Calculated properties

KInS2 (space group I-4m2) by GGA-PBEsol => harmonic average of the effective mass of holes over crystal directions 1.131 m0, G_VRH 14.94 GPa, E_Hill 39.15 GPa, C11 83.83 GPa, C12 5.64 GPa
MgSnSSe, nanosheet by GGA-PBEsol => harmonic average of the effective mass of holes over crystal directions 1.479 m0